chalcopyrite-type CuPN2, S atom occupying a N lattice site (S_N), reservoirs: phases into which the host would decompose
functional: r2SCAN with HSE06 band edges
formation energy in the +1 charge state with the Fermi level at the valence band maximum: 1.48 eV
formation energy in the 0 charge state with the Fermi level at the valence band maximum: 4.17 eV
formation energy in the -1 charge state with the Fermi level at the valence band maximum: 6.45 eV

La2Pt4CuSi3 (space group P-4m2, tetragonal)
functional: DFT-r2SCAN
shear modulus: 39.3 GPa
Young modulus: 108 GPa
lateral contraction ratio ν: 0.38
calculated density: 10.9 g cm⁻³
modulus of hydrostatic compression: 150 GPa
universal anisotropy: 3.2

BaZnO2 (space group P3_121, trigonal)
functional: DFT-r2SCAN
interband spacing to the next-higher band at the electron band edge: 1.59 eV
minimum VB1–VB2 splitting over states near the VBM: 0.00 eV
hole effective mass in the lightest direction: 3.87 mₑ
largest principal effective mass of holes: 4.43 mₑ
magnitude of the exchange splitting of the valence band edge: 0.00 eV
vertical energy spacing from the valence band edge to the next band below: 0.08 eV

In2Ga2As3Sb (space group P3m1), +1.6% uniaxial strain along [1-100], other dimensions held
functional: DFT-r2SCAN
min. optical phonon freq. at Γ (imag. as negative): 31.43 cm^-1

WMo3 (space group Cmcm), (010) surface, ending in WMo3 over WMo3
functional: DFT-r2SCAN
work function φ: 4.65 eV

LaGdCu2O2Te2 (space group P4mm, tetragonal)
functional: DFT-r2SCAN
zz component of the La electric-field-gradient tensor in its principal axis system: 8.05 ×10²¹ V/m²
(V_xx − V_yy)/V_zz at the La site: 0.00
La quadrupolar coupling constant C_Q (absolute value): 40.1 MHz
highest nuclear quadrupole resonance frequency of lanthanum: 8.59 MHz
zz component of the Gd electric-field-gradient tensor in its principal axis system: 19.2 ×10²¹ V/m²
(V_xx − V_yy)/V_zz at the Gd site: 0.00

BaSeO3 (space group R3c, rhombohedral)
functional: DFT-r2SCAN
distance to the convex hull: 80 meV per atom
cohesive energy of the solid: 4.60 eV atom⁻¹
calculated density: 5.37 g cm⁻³

Cu2SnSe2S (space group Cmc2_1, orthorhombic), holes
functional: r2SCAN with spin–orbit coupling
remark: The undoped crystal's own electrons and holes change the coefficient by 10 μV/K or more up to 10¹⁹ per cm³ at 300 K, up to 10²⁰ at 600 K and up to 10²⁰ at 900 K, and the second set's often at heavier doping and lower temperature too. Those values, of which some even have their sign reversed, hang on the gap, and on giving electrons and holes the same relaxation time. r2SCAN usually makes a gap too narrow. HSE06 gives these bands a gap of 0.43 eV
(S²σ/τ)_max at room temperature: 11 ×10¹⁰ W/(m K² s)
(S²σ/τ)_max at T = 600 K: 30 ×10¹⁰ W/(m K² s)
(S²σ/τ)_max at T = 900 K: 43 ×10¹⁰ W/(m K² s)

Sc6NbO12 (space group R-3, rhombohedral)
functional: DFT-HSE06
calculated energy gap for one spin direction: 5.30 eV

CdMoTeO6 (space group P-42_1m, tetragonal), native O interstitial (O_i), under the most favorable growth conditions for the defect
functional: r2SCAN+rVV10 with HSE06 band edges
formation energy in the 0 charge state with the Fermi level at the valence band maximum: 2.36 eV
formation energy in the -1 charge state with the Fermi level at the valence band maximum: 4.76 eV
formation energy in the -2 charge state with the Fermi level at the valence band maximum: 6.63 eV

YAu2Zn3 (space group P6/mmm, hexagonal)
functional: DFT-r2SCAN
remark: metallic, and in good metals electrons carry most of the heat
electronic thermal conductivity from the Wiedemann–Franz law at room temperature: 23 W/m-K
K/G: 2.38
compressional wave velocity: 4.09 km/s
transverse sound velocity: 2.12 km/s
mean sound velocity v_m: 2.37 km/s
Debye temperature θ_D: 270 K
κ_L,min: 0.68 W/m-K

ceria (CeO2) (space group Fm-3m, cubic), F atom occupying an O lattice site (F_O)
functional: DD-RSH-CAM
remark: further charges may be stable
PL FWHM (300 K, hole capture, initial charge 0): 0.66 eV

wurtzite BeO
functional: DFT-r2SCAN
axial thermal expansivity (1/a)(da/dT) at room temperature: 5.0 ×10⁻⁶ K⁻¹
thermal expansion coefficient along the b axis at room temperature: 5.0 ×10⁻⁶ K⁻¹
linear thermal expansion coefficient along the c axis at room temperature: 4.3 ×10⁻⁶ K⁻¹
experimental value: linear thermal expansion coefficient = 8.5 10⁻⁶/K (in the basal plane, 301 to 1022 K), linear thermal expansion coefficient = 7.8 10⁻⁶/K (along c, 301 to 1022 K)

Zr0.42Ti0.34Hf0.24 glass
functional: DFT-r2SCAN
remark: a learned potential made the glass
mass density (ρ): 7.682 g cm⁻³
mean coordination number (MCN): 11.953
average bond distance: 3.077 Å
formation energy relative to the pure elements: 0.143 eV atom⁻¹

LaPtSn2 (space group P21/m), K substituting for La (15-fold site), 1 in 8
functional: SevenNet-l3i5 (machine-learned potential)
substitution energy: 1.98 eV

Y2Ga7(111) surface (space group C2/m, monoclinic)
functional: DFT-r2SCAN
work function φ: 4.10 eV